DFT results

Within r²SCAN, V3InC2 (space group P63/mmc) is found to have a magnetic moment of 0.00 μB/formula unit.